Crystal	Space group	Case	Functional	Remark	Result
NaSrP	R-3m, No. 166	-	PET-OMat-S (machine-learned potential)	-	lowest Γ-point phonon frequency excluding acoustic modes (imaginary reported as negative) 78.75 cm^-1; mean phonon thermal conductivity κ_ph at a temperature of 300 K 2.243 W/(m K); lattice thermal conductivity perpendicular to the c axis at 300 K 2.477 W/(m K); lattice thermal conductivity κ_L along c at 300 K 1.775 W/(m K); Tr(κ_L)/3 at 300 K with zero isotopic mass variance 2.245 W/(m K)
orthorhombic-I HfO2	Pbca	interstitial O, in the growth that favours it most	r2SCAN with HSE06 band edges	-	defect formation energy at the valence band maximum (q = +2) 1.35 eV; defect formation energy at the valence band maximum (q = +1) 2.05 eV; defect formation energy at the valence band maximum (q = 0) 3.00 eV; defect formation energy at the valence band maximum (q = -1) 5.76 eV; defect formation energy at the valence band maximum (q = -2) 7.83 eV
beta-pyrochlore CsOs2O6	-	-	rev-vdW-DF2	-	formation enthalpy -1.37 eV atom⁻¹
La2Ni2In	P4/mbm, No. 127	-	r²SCAN	-	ρ_calc 7.51 g/cm^3; energy above the lowest-energy combination of other phases 16 meV/atom; cohesive energy of the solid 4.35 eV atom⁻¹; density of states at the Fermi level 0.68 per eV per atom
Ag5Zn2Al2	P-1, No. 2	-	r²SCAN	-	width of the energy range where the principal components of Re ε differ in sign 0.00 eV; average interband ε₂ between 800 and 2500 nm 44
LaMgSn	P63/mmc, No. 194	-	r²SCAN	-	formation enthalpy -0.69 eV atom⁻¹
BaSn3Sb2	C2/m, No. 12	-	r2SCAN+rVV10	-	atomic volume 31.9 Å^3/atom
Fr2CsK3Br6	C2/m, No. 12	-	r2SCAN+rVV10	-	formation enthalpy -2.12 eV atom⁻¹
CuIn3P2S2	P-4m2	electrons	r2SCAN+SOC	The undoped crystal's own electrons and holes change the coefficient by 10 μV/K or more up to 10¹⁸ per cm³ at 600 K and up to 10¹⁹ at 900 K, and the second set's often at heavier doping and lower temperature too. Those values hang on the gap, and on giving electrons and holes the same relaxation time. r2SCAN usually makes a gap too narrow. HSE06 gives these bands a gap of 1.02 eV	maximum power factor divided by relaxation time at 300 K 1.0 ×10¹⁰ W/(m K² s); maximum power factor divided by relaxation time at 600 K 2.9 ×10¹⁰ W/(m K² s); maximum power factor divided by relaxation time at 900 K 6.4 ×10¹⁰ W/(m K² s)
Th2O(PO4)2	Cmce	C on O's site, site 16g at 0.17 0.18 0.42, in the growth that favours it most	r2SCAN with HSE06 band edges	further charges may be stable	defect formation energy at the valence band maximum (q = -2) 12.81 eV
NbRu6Ga5	Cmmm, No. 65	-	r²SCAN	-	compression modulus 234 GPa
Y2Ru2In	P4/mbm, No. 127	-	r²SCAN	-	imaginary dielectric function ε_2 (interband only) at 0.5 eV 31; imaginary dielectric function ε_2 (interband only) at 0.75 eV 40; imaginary dielectric function ε_2 (interband only) at 1 eV 33; imaginary dielectric function ε_2 (interband only) at 1.25 eV 27; imaginary dielectric function ε_2 (interband only) at 1.5 eV 36; imaginary dielectric function ε_2 (interband only) at 2 eV 27